Ni2TiO4 (No. 227) by r2SCAN, at 300 K with vibrations -> equilibrium volume at 300 K (r2SCAN + phonons) 10.38 Å³/atom